First-principles data

* SrMoF7 (P21): r²SCAN+U and HSE06 (remark: signs depend on the cell's orientation) e<sub>34</sub> 0.08 C/m2, e<sub>36</sub> -0.06 C/m2
* Lu2HfN3 (P-3m1): r²SCAN cell volume per atom 12.6 A^3/atom
* I-42m Zr3GeO8(001)/Fm-3m K2PtCl6(100) junction: r²SCAN+rVV10 with HSE06 band edges barrier height for holes going from Zr<sub>3</sub>GeO<sub>8</sub> to K<sub>2</sub>PtCl<sub>6</sub> -1.30 eV, barrier height for electrons going from K<sub>2</sub>PtCl<sub>6</sub> to Zr<sub>3</sub>GeO<sub>8</sub> 1.49 eV
* Cu3 Ge1 Sc3 Si2 (P-62m): r²SCAN modulus of rigidity (G) 79.1 GPa, modulus of elasticity 194 GPa, Poisson ratio (ν) 0.22, D<sub>calc</sub> 5.34 g/cm3, bulk modulus of elasticity 116 GPa, elastic anisotropy (universal index) 0.18
* Br9 Cs3 Mg2 Pu1 (P-3m1): r²SCAN+U magnitude of m<sub>s</sub>(Pu) with SOC 5.38 μB, net μ<sub>spin</sub> (SOC) 5.87 μB per formula unit
* Au1 Pd1 Si2 Sr1 (I-4m2), -2.4% uniaxial deformation along [110]: GGA-PBEsol calculated energy gap 0.00 eV
* La2Ag3AuZn4 (P-4m2): r²SCAN cell volume per atom 20.9 A^3/atom
* rubidium hexafluoroantimonate (R-3): r²SCAN cell volume per atom 16.1 A^3/atom
* Fd-3m Si(100) covered by P4/nmm PrOI(001): r²SCAN+rVV10 interfacial work of separation 0.262 J/m2, shortest interfacial contact distance 2.98 angstrom, interfacial dipole energy -0.553 eV
* Al4 Au1 Rh3 (P4/mmm): GGA-PBEsol lowest Γ-point phonon frequency excluding acoustic modes (imaginary reported as negative) 43.44 1/cm
* Cl2 O2 Pb2 Zn1 (C2/m), at the lattice parameters of Sn<sub>2</sub>ZnO<sub>2</sub>Cl<sub>2</sub>: r²SCAN+rVV10 hole conductivity effective mass (directional harmonic mean) 1.154 mₑ
* C3 Ca2 Mg1 O9 (P31c), temperature: 300 K: r²SCAN 50% quantile of the κ<sub>L</sub>-weighted phonon frequency distribution 78 1/cm